Computed values

Q: What does r2SCAN+U give for CoBO3 (space group R-3c, #167) (evaluated at temperature T = 600 K)?
A: The median mean free path of heat carriers is 54 nm, the median group velocity vg of the heat carriers is 5.4 km s⁻¹ and the median relaxation time of heat-carrying phonons is 8.4 ps.

Q: What does r²SCAN give for orthorhombic Gd2TiO5 (evaluated at temperature T = 300 K)?
A: The median mean free path of heat carriers is 10 nm, the median group velocity vg of the heat carriers is 2.4 km s⁻¹ and the median relaxation time of heat-carrying phonons is 5.7 ps.

Task: estimate the r²SCAN result for NaGeSbO5 (space group C2/c, #15) (evaluated at temperature T = 300 K).
Answer: median mean free path of heat carriers 20 nm, median group velocity vg of the heat carriers 3.2 km s⁻¹ and median relaxation time of heat-carrying phonons 5.6 ps

Q: What does r²SCAN give for GdYScSbO7 (space group Imma, #74) (evaluated at temperature T = 300 K)?
A: The median mean free path of heat carriers is 15 nm, the median group velocity vg of the heat carriers is 3.3 km s⁻¹ and the median relaxation time of heat-carrying phonons is 3.8 ps.

Q: What does r²SCAN give for SrBe2N2 (space group I4/mcm, #140) (evaluated at temperature T = 300 K)?
A: The median mean free path of heat carriers is 15 nm, the median group velocity vg of the heat carriers is 5.2 km s⁻¹ and the median relaxation time of heat-carrying phonons is 3.4 ps.

Task: estimate the r2SCAN+U result for CrV2MoO6 (space group R3, #146) (evaluated at temperature T = 600 K).
Answer: median mean free path of heat carriers 27 nm, median group velocity vg of the heat carriers 3.9 km s⁻¹ and median relaxation time of heat-carrying phonons 5.8 ps

Q: What does r2SCAN+U give for NiCrO4·H2O (space group C2/c, #15) (evaluated at temperature T = 300 K)?
A: The median mean free path of heat carriers is 13 nm, the median group velocity vg of the heat carriers is 2.7 km s⁻¹ and the median relaxation time of heat-carrying phonons is 4.6 ps.

Q: What does r2SCAN+rVV10 give for RbK3Au2As2 (space group Pm, #6) (evaluated at temperature T = 300 K)?
A: The median mean free path of heat carriers is 15 nm, the median group velocity vg of the heat carriers is 1.5 km s⁻¹ and the median relaxation time of heat-carrying phonons is 9.1 ps.

Q: What does r²SCAN give for Na2MoO4 (space group Fd-3m, #227) (evaluated at temperature T = 300 K)?
A: The median mean free path of heat carriers is 10 nm, the median group velocity vg of the heat carriers is 2.6 km s⁻¹ and the median relaxation time of heat-carrying phonons is 4.0 ps.

Task: estimate the r²SCAN result for BaGe(AsO4)2 (space group C2/m, #12) (evaluated at temperature T = 600 K).
Answer: median mean free path of heat carriers 1.6 nm, median group velocity vg of the heat carriers 2.5 km s⁻¹ and median relaxation time of heat-carrying phonons 0.73 ps

Q: What does r2SCAN+rVV10 give for BiSiTe3 (space group P-31m, #162) (evaluated at temperature T = 300 K)?
A: The median mean free path of heat carriers is 57 nm, the median group velocity vg of the heat carriers is 1.4 km s⁻¹ and the median relaxation time of heat-carrying phonons is 30 ps.

Task: estimate the r2SCAN+U result for CaCu3Fe2Sb2O12 (space group Pn-3, #201) (evaluated at temperature T = 300 K).
Answer: median mean free path of heat carriers 60 nm, median group velocity vg of the heat carriers 3.8 km s⁻¹ and median relaxation time of heat-carrying phonons 13 ps